Simulation summary

When hexagonal Zr2Nb [No. 191] is calculated with r2SCAN+D3(BJ)-ATM, the unit-cell volume is 62.36 Å³, the number of formula units Z is 1 and the volume per atom is 20.79 Å³.
We ran SevenNet-0 (machine-learned potential) on tetragonal NbFeSn2O6 [No. 123] (remark: not the ground state) and found that its unit-cell volume (Z = 1) is 130.8 Å³.
We ran PBE on rhombohedral HfZn3MgO6 [No. 160] and found that its unit-cell volume (hexagonal axes, 33 atoms) is 404.1 Å³.
When tetragonal InAgSi [No. 107] is calculated with rev-vdW-DF2, the unit-cell volume (6 atoms) is 117.1 Å³ and the volume per atom is 19.52 Å³.